At the r²SCAN+rVV10 level, Tb2ErIn3Te6 in C2/m shows a formation energy of -1.14 eV per atom.
According to r2SCAN, La6Zn5Bi in Cmmm has a unscreened plasma energy of free electrons of 2.33 eV, a least unscreened plasma energy over polarisations of 2.28 eV, a lowest plasmon of 11.97 eV, a plasmonic quality −ε1/ε2 at 633 nm of 0.32, a sunlight absorbed by an opaque piece of 40 % and a daylight through a 10 nm film of 26 %.